Simulation summary

## Ti3Mn2Cd in P4/mmm, no. 123
r2SCAN meta-GGA results
net moment per formula unit: 0.00 μB

## Sr3MnNi2O9 in P-3m1, no. 164
vdW-DF2 results
remark: another spin order may be lower
net moment per formula unit: 2.80 μB

## Fe3PtNi4 in Pmmm, no. 47
AM05 results
remark: another spin order may be lower
net moment per formula unit: 10.93 μB

## Rb7Br9 in Pccm
r2SCAN+rVV10 results
net moment per formula unit: 0.00 μB

## Zn8Fe4SbO4(PO4)7 in P1, no. 1
r2SCANh results
remark: the magnetic order is undecided
net moment per formula unit: 16.00 μB

## CoNiCu in I4mm, no. 107
AM05 results
remark: another spin order may be lower
net moment per formula unit: 2.15 μB

## FeRuGa in Amm2
HSE06 hybrid DFT results
remark: another spin order may be lower
net moment per formula unit: 3.77 μB

## Cs3(P2O2F10)(PF6) in P-1
r2SCAN+rVV10 results
net moment per formula unit: 0.00 μB

## KMn2CuSb2 in I41md, no. 109
r2SCAN meta-GGA results
net moment per formula unit: 0.00 μB

## RbGaP2 in P21, no. 4
r2SCAN meta-GGA results
net moment per formula unit: 0.00 μB

## NbO2 in I41/amd, no. 141
r2SCAN meta-GGA results
net moment per formula unit: 0.00 μB

## MoIr3Co2 in P-6m2, no. 187
LAK results
remark: another spin order may be lower
net moment per formula unit: 4.67 μB